Simulation summary

1. tetragonal Au2PdSn (space group P4/mmm): DFT-r2SCAN volume 17.8 Å³ per atom
2. hexagonal CdS, substitutional Ti impurity at the Cd site, 5.56% Ti doping: DFT-PBEsol (remark: doubtful: the moment doesn't fit the electron count, so bands are partly filled on this k-mesh) net spin moment of the cell 1.75 μB, largest spin moment on one atom 1.212 μB
3. tetragonal WO3 (space group P4/ncc): DFT-PBEsol shortest distance from O to its first shell of neighbours 1.772 Å, longest distance from O to its first shell of neighbours 1.901 Å
4. orthorhombic LaMgSnBi (space group Pmmm): r2SCAN+rVV10 bulk modulus 54 GPa
5. Ba3Ag2Sn2, (001) film, about 8 Å thick (on the ordered crystal's own axes), with In for the outermost Sn: HSEsol calculated band gap 0.00 eV
6. La2(SeO3)3 (space group P-1): DFT-r2SCAN energy above hull 8 meV/atom, cohesive energy 4.96 eV/atom, density 4.75 g/cm³
7. monoclinic Pd(SO4)2 (space group C2/m), evaluated at temperature T = 600 K: r2SCAN+rVV10 isochoric heat capacity 2.77 MJ/(m³ K)
8. tetragonal Y2PtAu (space group P4/mmm): DFT-PBEsol (remark: doubtful) density of states within about 0.2 eV of the Fermi level 0.724 states/eV per atom, mean Fermi velocity 5.216 10⁵ m/s
9. Hg4ZnS2Te3 (space group R3m): DFT-PBEsol volume 29.4 Å³ per atom
10. orthorhombic TiTaAl4(010) slab (space group Cmcm), 18.2 Å thin film: r2SCAN+SOC work function 4.15 eV
11. orthorhombic Ti5Ru6Sb (space group Immm): DFT-r2SCAN states at the Fermi level per eV per atom of its element (Ti 3d) 0.39, states at the Fermi level per eV per atom of its element (Ru 4d) 0.13, states at the Fermi level per eV per atom of its element (Sb 5s) 0.005, states at the Fermi level per eV per atom of its element (Sb 5p) 0.009
12. α-PbO2-type GeO2(010) slab, outermost layer 2 O, subsurface Ge, from the bulk band edges: DFT-r2SCAN surface electron affinity 5.46 eV
13. La6Mg23S (space group Fm-3m): DFT-r2SCAN mean Bader charge (La) 1.10 e, mean Bader charge (Mg) -0.22 e, mean Bader charge (S) -1.58 e
14. hexagonal Zr2Ga (space group P63/mmc): DFT-r2SCAN electrons per atom (filled shells, Zr 4d) 3.1, band centre from the Fermi level (filled shells, Zr 4d) -1.42 eV, electrons per atom (filled shells, Ga 4s) 1.1, band centre from the Fermi level (filled shells, Ga 4s) -6.55 eV, electrons per atom (filled shells, Ga 4p) 2.4, band centre from the Fermi level (filled shells, Ga 4p) -2.09 eV
15. AgMnAlTe3 (space group Cm): DFT-r2SCAN (remark: not the ground state) lowest optical phonon at the zone centre (negative if imaginary) 32.95 cm⁻¹
16. tetragonal ZrCo2Si2 (space group I4/mmm): DFT-r2SCAN interband ε2 (3 eV) 11, interband ε2 (5 eV) 8.7
17. tetragonal Hf2Ga3 (space group P4/m): DFT-r2SCAN mean Bader charge (Hf) 1.11 e, mean Bader charge (Ga) -0.74 e
18. trigonal NdYCu2O4 (space group P-3m1): DFT-r2SCAN electron mass (in the ab plane) 0.72 m_e, electron mass (along c) 0.87 m_e
19. tetragonal HfNb2Zn (space group P4/mmm): DFT-r2SCAN permittivity at 633 nm (ε1) -3.0, permittivity at 633 nm (ε2) 26
20. Sr3Te4O11 (space group P-1), electrons: r2SCAN + SOC Seebeck coefficient at 600 K (doping 1e+18 per cm³) -672 μV/K, Seebeck coefficient at 600 K (doping 1e+19 per cm³) -473 μV/K, Seebeck coefficient at 600 K (doping 1e+20 per cm³) -275 μV/K, Seebeck coefficient at 600 K (doping 1e+21 per cm³) -71 μV/K
21. diamond cubic Si (space group Fd-3m), Fe in an interstitial position paired with a substitutional Al dopant: DFT-r2SCAN binding energy (positive if they attract) (Al_Si(-1) + Fe_i(+1) → Al_Si–Fe_i(0)) 0.68 eV
22. monoclinic CaGeTe2 (space group Pm): r2SCAN+rVV10 density 5.01 g/cm³, energy above competing phases 47 meV/atom, cohesive energy 3.77 eV/atom
23. monoclinic Pb8MnFe2F24 (space group P21/c): r2SCAN+U shifted to the HSE06 gap onset of direct absorption at 1 per μm 2.85 eV, calculated onset above band gap 0.02 eV, onset of direct absorption at 10 per μm 4.21 eV, direct absorption at 589 nm 0.00 per μm, efficiency of an ideal solar cell 0.5 μm thick by direct absorption 2.5 %
24. orthorhombic Rb2CoO3 (space group Cmce): r2SCAN+U highest phonon frequency 744 cm-1, mean phonon frequency 256 cm-1, Debye temperature of the mean phonon frequency 492 K, widest phonon gap 241 cm-1, zero point energy 47.7 meV/atom, isochoric specific heat at 298 K 0.456 J/(g K)